Calculated properties

Ca<sub>4</sub>V<sub>2</sub>O<sub>9</sub> (P-3c1) was studied in r²SCAN, harmonic, where its min. optical phonon freq. at Γ (DFT-r2SCAN, neg. if imag.) equals 20 cm-1, its max. phonon frequency at q = 0 (r2SCAN, without NAC) equals 763 cm-1, its lowest r2SCAN phonon frequency at zone-boundary points q = G/2 (negative if imaginary) equals -32 cm-1, its max. imag. phonon freq. (r2SCAN, listed as negative, 0 if none) equals -32 cm-1 and its max. phonon freq. (r2SCAN) equals 775 cm-1.

Within r²SCAN, harmonic, Li3UN3 (I4mm) is found to have a min. optical phonon freq. at Γ (DFT-r2SCAN, neg. if imag.) of 71 cm-1, a max. phonon frequency at q = 0 (r2SCAN, without NAC) of 749 cm-1, a lowest r2SCAN phonon frequency at zone-boundary points q = G/2 (negative if imaginary) of -237 cm-1, a max. imag. phonon freq. (r2SCAN, listed as negative, 0 if none) of -237 cm-1 and a max. phonon freq. (r2SCAN) of 842 cm-1.